- MoPd5Au2 (space group I4/mmm): DFT-r2SCAN unit-cell volume 249.0 Å³, number of formula units Z 2
- rhombohedral Li2BC (space group R3m): DFT-PBE unit-cell volume (hexagonal axes, 12 atoms) 119.9 Å³
- CsTh3Sb4 (space group R-3m): DFT-PBE unit-cell volume (hexagonal axes) 896.6 Å³, number of formula units Z 3
- alpha-Sn (space group Fd-3m): PET-MAD-S 1.6 (machine-learned potential) unit-cell volume 285.0 Å³, number of atoms in the cell 8